DFT results

Q: What does DFT (r2SCAN) give for tetragonal Zr3Co (I-42m)?
A: The energy above the convex hull is 70 meV per atom, the E_coh per atom is 5.54 eV atom⁻¹, the DOS at the Fermi level is 1.07 per eV per atom, the bare Sommerfeld coefficient is 10.08 mJ/(mol K²) and the mass density is 7.07 g cm⁻³.
Experimentally, Zr3Co (PuBr3 (BRe3) type, Cmcm) has a density of 7.07 g/cm³.

Q: What does DFT (r2SCAN) give for orthorhombic LiUTiS4 (Imma)?
A: The energy above the convex hull is 35 meV per atom, the E_coh per atom is 5.05 eV atom⁻¹, the DOS at the Fermi level is 0.47 per eV per atom, the bare Sommerfeld coefficient is 7.77 mJ/(mol K²), the mass density is 4.56 g cm⁻³ and the formation energy with SOC is -1.691 eV atom⁻¹.

Q: What does DFT (r2SCAN) give for Ti3Si (P63/mmc)?
A: The energy above the convex hull is 59 meV per atom, the E_coh per atom is 5.16 eV atom⁻¹, the DOS at the Fermi level is 0.82 per eV per atom, the bare Sommerfeld coefficient is 7.76 mJ/(mol K²) and the mass density is 4.61 g cm⁻³.

Task: estimate the DFT (r2SCAN) result for cubic LiRuIn2 (Fm-3m).
Answer: energy above the convex hull 54 meV per atom, E_coh per atom 3.38 eV atom⁻¹, DOS at the Fermi level 0.49 per eV per atom, bare Sommerfeld coefficient 4.60 mJ/(mol K²) and mass density 8.30 g cm⁻³

Task: estimate the DFT (r2SCAN) result for tetragonal Fe5Co2 (I4/mmm).
Answer: energy above the convex hull 59 meV per atom, E_coh per atom 4.77 eV atom⁻¹, DOS at the Fermi level 0.42 per eV per atom, bare Sommerfeld coefficient 6.93 mJ/(mol K²) and mass density 8.19 g cm⁻³

Task: estimate the DFT (r2SCAN) result for tetragonal La2Au4Ga3Si (P-4m2).
Answer: energy above the convex hull 20 meV per atom, E_coh per atom 4.20 eV atom⁻¹, DOS at the Fermi level 0.46 per eV per atom, bare Sommerfeld coefficient 10.7 mJ/(mol K²), mass density 10.52 g cm⁻³ and formation energy with SOC -0.751 eV atom⁻¹

Task: estimate the DFT (r2SCAN) result for hexagonal Ti2NbB6 (P6/mmm).
Answer: energy above the convex hull 0.0 meV per atom, E_coh per atom 6.89 eV atom⁻¹, DOS at the Fermi level 0.22 per eV per atom, bare Sommerfeld coefficient 4.68 mJ/(mol K²) and mass density 5.34 g cm⁻³

Task: estimate the DFT (r2SCAN) result for tetragonal VFe3Ir12 (P4/mmm).
Answer: energy above the convex hull 20 meV per atom, E_coh per atom 6.71 eV atom⁻¹, DOS at the Fermi level 0.83 per eV per atom, bare Sommerfeld coefficient 31.4 mJ/(mol K²), mass density 18.99 g cm⁻³ and formation energy with SOC -0.208 eV atom⁻¹

Q: What does DFT (r2SCAN) give for monoclinic BaNi2Sn2 (C2/m)?
A: The energy above the convex hull is 30 meV per atom, the E_coh per atom is 3.99 eV atom⁻¹, the DOS at the Fermi level is 0.52 per eV per atom, the bare Sommerfeld coefficient is 6.20 mJ/(mol K²), the mass density is 7.01 g cm⁻³ and the formation energy with SOC is -0.417 eV atom⁻¹.

Task: estimate the DFT (r2SCAN) result for orthorhombic HfTa5Mo6 (Immm).
Answer: energy above the convex hull 36 meV per atom, E_coh per atom 6.81 eV atom⁻¹, DOS at the Fermi level 0.84 per eV per atom, bare Sommerfeld coefficient 23.6 mJ/(mol K²), mass density 13.63 g cm⁻³ and formation energy with SOC -0.157 eV atom⁻¹

Task: estimate the DFT (r2SCAN) result for orthorhombic YAg3Al2 (Cmmm).
Answer: energy above the convex hull 16 meV per atom, E_coh per atom 3.64 eV atom⁻¹, DOS at the Fermi level 0.37 per eV per atom, bare Sommerfeld coefficient 5.22 mJ/(mol K²) and mass density 6.81 g cm⁻³

Task: estimate the DFT (r2SCAN) result for orthorhombic LaPdZn3 (Cmcm).
Answer: energy above the convex hull 26 meV per atom, E_coh per atom 3.01 eV atom⁻¹, DOS at the Fermi level 0.25 per eV per atom, bare Sommerfeld coefficient 2.95 mJ/(mol K²) and mass density 7.54 g cm⁻³

Task: estimate the DFT (r2SCAN) result for hexagonal SnNbS2 (P-6m2).
Answer: energy above the convex hull 106 meV per atom, E_coh per atom 4.78 eV atom⁻¹, DOS at the Fermi level 0.25 per eV per atom, bare Sommerfeld coefficient 2.40 mJ/(mol K²), mass density 5.64 g cm⁻³ and formation energy with SOC -0.876 eV atom⁻¹
When SnNbS2 (P63/mmc) is measured, the density is 5.51 g/cm³ (X-ray density, X-ray powder diffraction).

Q: What does r2SCAN+rVV10 give for triclinic In4Sn4Bi3 (P-1)?
A: The energy above the convex hull is 69 meV per atom, the E_coh per atom is 2.87 eV atom⁻¹, the DOS at the Fermi level is 0.47 per eV per atom, the bare Sommerfeld coefficient is 12.3 mJ/(mol K²), the mass density is 8.32 g cm⁻³ and the formation energy with SOC is 0.051 eV atom⁻¹.

Q: What does DFT (r2SCAN) give for Sc8NiAu2 (C2/m)?
A: The energy above the convex hull is 28 meV per atom, the E_coh per atom is 4.43 eV atom⁻¹, the DOS at the Fermi level is 0.46 per eV per atom, the bare Sommerfeld coefficient is 12.0 mJ/(mol K²), the mass density is 5.84 g cm⁻³ and the formation energy with SOC is -0.478 eV atom⁻¹.

Task: estimate the DFT (r2SCAN) result for tetragonal HfRu2RhB (P4/mmm).
Answer: energy above the convex hull 25 meV per atom, E_coh per atom 6.75 eV atom⁻¹, DOS at the Fermi level 0.33 per eV per atom, bare Sommerfeld coefficient 3.85 mJ/(mol K²), mass density 12.01 g cm⁻³ and formation energy with SOC -0.630 eV atom⁻¹

Q: What does DFT (r2SCAN) give for tetragonal Ba3SrZn4 (P4/mmm)?
A: The energy above the convex hull is 38 meV per atom, the E_coh per atom is 1.88 eV atom⁻¹, the DOS at the Fermi level is 0.70 per eV per atom, the bare Sommerfeld coefficient is 13.28 mJ/(mol K²) and the mass density is 4.84 g cm⁻³.

Q: What does DFT (r2SCAN) give for La2Pd4AgAs3 (P-4m2)?
A: The energy above the convex hull is 73 meV per atom, the E_coh per atom is 4.48 eV atom⁻¹, the DOS at the Fermi level is 0.38 per eV per atom, the bare Sommerfeld coefficient is 9.0 mJ/(mol K²) and the mass density is 8.66 g cm⁻³.

Q: What does DFT (r2SCAN) give for monoclinic Ag4Au3 (C2/m)?
A: The energy above the convex hull is 54 meV per atom, the E_coh per atom is 3.13 eV atom⁻¹, the DOS at the Fermi level is 0.24 per eV per atom, the bare Sommerfeld coefficient is 4.06 mJ/(mol K²), the mass density is 13.63 g cm⁻³ and the formation energy with SOC is -0.018 eV atom⁻¹.

Task: estimate the DFT (r2SCAN) result for monoclinic Fe6Zn2Al (C2/m).
Answer: energy above the convex hull 99 meV per atom, E_coh per atom 3.84 eV atom⁻¹, DOS at the Fermi level 0.52 per eV per atom, bare Sommerfeld coefficient 11.07 mJ/(mol K²) and mass density 7.35 g cm⁻³

Q: What does r2SCAN+rVV10 give for rhombohedral Eu3US6 (R-3)?
A: The energy above the convex hull is 38 meV per atom, the E_coh per atom is 5.27 eV atom⁻¹, the DOS at the Fermi level is 1.28 per eV per atom, the bare Sommerfeld coefficient is 30.2 mJ/(mol K²), the mass density is 5.36 g cm⁻³ and the formation energy with SOC is -2.128 eV atom⁻¹.

Task: estimate the r2SCAN+rVV10 result for hexagonal InTaS2 (P63/mmc).
Answer: energy above the convex hull 41 meV per atom, E_coh per atom 5.27 eV atom⁻¹, DOS at the Fermi level 0.36 per eV per atom, bare Sommerfeld coefficient 3.40 mJ/(mol K²), mass density 7.44 g cm⁻³ and formation energy with SOC -0.976 eV atom⁻¹

Q: What does DFT (r2SCAN) give for ZrAuIn (P63mc)?
A: The energy above the convex hull is 74 meV per atom, the E_coh per atom is 4.38 eV atom⁻¹, the DOS at the Fermi level is 0.27 per eV per atom, the bare Sommerfeld coefficient is 1.92 mJ/(mol K²), the mass density is 10.58 g cm⁻³ and the formation energy with SOC is -0.573 eV atom⁻¹.

Q: What does DFT (r2SCAN) give for Ca2Rh5InB2 (P4/mbm)?
A: The energy above the convex hull is 0.0 meV per atom, the E_coh per atom is 5.27 eV atom⁻¹, the DOS at the Fermi level is 0.32 per eV per atom, the bare Sommerfeld coefficient is 7.4 mJ/(mol K²) and the mass density is 8.31 g cm⁻³.

Q: What does DFT (r2SCAN) give for monoclinic PdSnSb (P21/c)?
A: The energy above the convex hull is 0.0 meV per atom, the E_coh per atom is 3.65 eV atom⁻¹, the DOS at the Fermi level is 0.19 per eV per atom, the bare Sommerfeld coefficient is 1.38 mJ/(mol K²), the mass density is 8.36 g cm⁻³ and the formation energy with SOC is -0.344 eV atom⁻¹.

Q: What does DFT (r2SCAN) give for monoclinic Pt2InGe2 (C2/m)?
A: The energy above the convex hull is 109 meV per atom, the E_coh per atom is 4.68 eV atom⁻¹, the DOS at the Fermi level is 0.23 per eV per atom, the bare Sommerfeld coefficient is 2.65 mJ/(mol K²), the mass density is 11.64 g cm⁻³ and the formation energy with SOC is -0.348 eV atom⁻¹.

Task: estimate the DFT (r2SCAN) result for tetragonal AgAu15In4 (P4/mmm).
Answer: energy above the convex hull 20 meV per atom, E_coh per atom 3.30 eV atom⁻¹, DOS at the Fermi level 0.32 per eV per atom, bare Sommerfeld coefficient 15.2 mJ/(mol K²), mass density 16.06 g cm⁻³ and formation energy with SOC -0.105 eV atom⁻¹

Task: estimate the DFT (r2SCAN) result for orthorhombic LaAgGa (Imm2).
Answer: energy above the convex hull 0.0 meV per atom, E_coh per atom 3.78 eV atom⁻¹, DOS at the Fermi level 0.44 per eV per atom, bare Sommerfeld coefficient 3.15 mJ/(mol K²) and mass density 7.43 g cm⁻³

Task: estimate the DFT (r2SCAN) result for orthorhombic Fe5Co3 (Immm).
Answer: energy above the convex hull 1 meV per atom, E_coh per atom 4.87 eV atom⁻¹, DOS at the Fermi level 0.32 per eV per atom, bare Sommerfeld coefficient 6.00 mJ/(mol K²) and mass density 8.25 g cm⁻³

Task: estimate the DFT (r2SCAN) result for orthorhombic WMo2 (Fmmm).
Answer: energy above the convex hull 6 meV per atom, E_coh per atom 6.41 eV atom⁻¹, DOS at the Fermi level 0.48 per eV per atom, bare Sommerfeld coefficient 3.39 mJ/(mol K²), mass density 13.21 g cm⁻³ and formation energy with SOC 0.006 eV atom⁻¹

Task: estimate the DFT (r2SCAN) result for WMoCr2 (P4/mmm).
Answer: energy above the convex hull 167 meV per atom, E_coh per atom 4.98 eV atom⁻¹, DOS at the Fermi level 0.46 per eV per atom, bare Sommerfeld coefficient 4.32 mJ/(mol K²), mass density 11.69 g cm⁻³ and formation energy with SOC 0.168 eV atom⁻¹

Task: estimate the DFT (r2SCAN) result for monoclinic Pd3Au2In2 (C2/m).
Answer: energy above the convex hull 74 meV per atom, E_coh per atom 3.80 eV atom⁻¹, DOS at the Fermi level 0.36 per eV per atom, bare Sommerfeld coefficient 6.02 mJ/(mol K²), mass density 13.01 g cm⁻³ and formation energy with SOC -0.378 eV atom⁻¹